Computed values

With r2SCAN meta-GGA, we obtain for CuHf in Cmcm a volume of 16.8 Å³/atom.
With r2SCAN meta-GGA, we obtain for Pd2SrGe2 in I4/mmm a vibrational free energy (50 K) of 22 meV/atom, a vibrational free energy (100 K) of 16 meV/atom, a vibrational free energy (200 K) of -9 meV/atom, a vibrational free energy (298 K) of -46 meV/atom, a vibrational free energy (600 K) of -202 meV/atom and a vibrational free energy (1000 K) of -470 meV/atom.
With r2SCAN+rVV10, we obtain for CuKTeSe3 in P21/m an interband ε2 (0.5 eV) of 0.96, an interband ε2 (0.75 eV) of 1.6, an interband ε2 (1 eV) of 4.2, an interband ε2 (1.25 eV) of 3.6, an interband ε2 (1.5 eV) of 8.3 and an interband ε2 (2 eV) of 11.
With r2SCAN+rVV10, we obtain for NiPtBi6 in C2/m a states at the Fermi level per eV per atom of its element (Ni 3d) of 0.68, a states at the Fermi level per eV per atom of its element (Pt 5d) of 0.36, a states at the Fermi level per eV per atom of its element (Bi 6s) of 0.080 and a states at the Fermi level per eV per atom of its element (Bi 6p) of 0.45.
Calculations on α-SnSe in Pnma with r2SCAN+rVV10 yield an exfoliation energy of 32.3 meV/Å², a depth of a free layer's highest filled level below the vacuum's of 4.658 eV, a net moment of a free layer of 0 μB per nm², a calculated excess of a free layer's least direct gap over its band gap of 0.17 eV and a calculated excess of a free layer's band gap over the crystal's of 0.53 eV.
With HSE06 hybrid DFT, we obtain for Mg3Sr2H10 in C2/m a calculated band gap of 3.87 eV.
With r2SCAN+rVV10, we obtain for C30H20Cd3N14S12 in P-1 an elastic constant (C24) of -3.2 GPa, an elastic constant (C25) of -0.3 GPa, an elastic constant (C26) of 2.3 GPa, an elastic constant (C34) of 3.0 GPa, an elastic constant (C35) of -1.2 GPa and an elastic constant (C36) of -1.5 GPa.
Calculations on Ti3La2O9 in P63/m with r2SCAN meta-GGA yield an energy above hull of 139 meV/atom, a cohesive energy of 6.83 eV/atom and a density of 4.25 g/cm³.
Calculations on InBaGeH in P3m1 with LAK yield a formation energy of -0.53 eV/atom.
With r2SCAN meta-GGA, we obtain for AgSc2Ge2 in P4/mbm a states at the Fermi level of 0.51 per eV per atom.
With r2SCAN meta-GGA, we obtain for Hf3C2O in C2/m a formation energy of -1.67 eV/atom.
Calculations on MnFeCoAl in F-43m with r2SCAN meta-GGA yield a formation energy of -0.17 eV/atom.
Calculations on conduction-band electrons in Ti2CaO5 in Pbam with HSE06 with spin–orbit coupling yield a Seebeck coefficient at 600 K (doping 1e+18 per cm³) of -744 μV/K, a Seebeck coefficient at 600 K (doping 1e+19 per cm³) of -546 μV/K, a Seebeck coefficient at 600 K (doping 1e+20 per cm³) of -348 μV/K and a Seebeck coefficient at 600 K (doping 1e+21 per cm³) of -156 μV/K.
With PET-OMAD-S (machine-learned potential), we obtain for In6Sb2SeS3 in Amm2 a highest zone-centre vibration of the computed cell of 228.5 cm⁻¹.
With r2SCAN meta-GGA, we obtain for Ca2LaRh in Cmcm an elastic constant (C44) of 12.4 GPa, an elastic constant (C55) of 16.6 GPa and an elastic constant (C66) of 15.3 GPa.
With r2SCAN meta-GGA, we obtain for the Ga4Ca (1 1 2) surface in I4/mmm (outermost layer Ga, subsurface CaGa2) an outer atoms move out from slab middle (Ga) of -0.12 Å.